Sn2K2S5 (C2/c), free holes; r2SCAN + spin-orbit coupling; maximum PF/τ at 300 K: 9.2 ×10¹⁰ W/(m K² s); maximum PF/τ at 900 K: 21 ×10¹⁰ W/(m K² s)
Mo4Sc3 (I4/mmm); DFT-HSE06; calculated band gap Eg: 0.00 eV